Calculated properties

Crystal, Space group, System, Functional, Minimum optical phonon frequency ω_min at the Γ point (imaginary modes negative) [cm^-1], one-third of the trace of the high-frequency dielectric tensor, Polarization-averaged long-wavelength refractive index, Birefringence (ne − no)
GaInRbCsO4, I-4, 3 GPa, GGA-PBEsol, 77.93, 3.722, 1.929, -0.048